Simulation summary

| Crystal | Space group | Theory | Result |
|---|---|---|---|
| tetragonal PbFrCl3 | P4/mbm, tetragonal | r2SCAN+rVV10 | mean Bader basin volume (Fr) 45.7 Å³; mean Bader basin volume (Pb) 23.2 Å³; mean Bader basin volume (Cl) 35.6 Å³ |
| tetragonal Fe4ErGe2 | P42/mnm, tetragonal | r²SCAN | mean Bader basin volume (Er) 15.7 Å³; mean Bader basin volume (Fe) 13.0 Å³; mean Bader basin volume (Ge) 18.6 Å³ |
| orthorhombic barium hydroxybromide | Pnma, orthorhombic | r²SCAN | mean Bader basin volume (Ba) 26.6 Å³; mean Bader basin volume (O) 17.9 Å³; mean Bader basin volume (H) 3.2 Å³; mean Bader basin volume (Br) 40.2 Å³ |
| monoclinic strontium pyroborate | P21/c, monoclinic | r²SCAN | mean Bader basin volume (Sr) 17.2 Å³; mean Bader basin volume (B) 1.7 Å³; mean Bader basin volume (O) 17.0 Å³ |
| tetragonal In2AgTi | P4/mmm, tetragonal | r²SCAN | mean Bader basin volume (Ti) 13.9 Å³; mean Bader basin volume (Ag) 19.5 Å³; mean Bader basin volume (In) 22.0 Å³ |
| orthorhombic Ga3AuCa | Cmcm, orthorhombic | r²SCAN | mean Bader basin volume (Ca) 14.3 Å³; mean Bader basin volume (Au) 27.9 Å³; mean Bader basin volume (Ga) 18.9 Å³ |
| Ce2NiO2Se2 | P-4m2 | r²SCAN | mean Bader basin volume (Ce) 17.5 Å³; mean Bader basin volume (Ni) 13.0 Å³; mean Bader basin volume (O) 11.9 Å³; mean Bader basin volume (Se) 26.3 Å³ |
| tetragonal AlGaNi2Zr2Li2 | P-4m2, tetragonal | r²SCAN | mean Bader basin volume (Li) 3.0 Å³; mean Bader basin volume (Zr) 15.4 Å³; mean Bader basin volume (Ni) 21.1 Å³; mean Bader basin volume (Ga) 19.9 Å³; mean Bader basin volume (Al) 14.6 Å³ |